Crystal & Symmetry & Method & CIELAB lightness & a* coordinate in CIELAB color space & b* value & C* \\
\hline
Y$_6$PtTe$_3$S$_2$ & C2/m & r²SCAN+rVV10 & 60 & 1 & 5 & 6 \\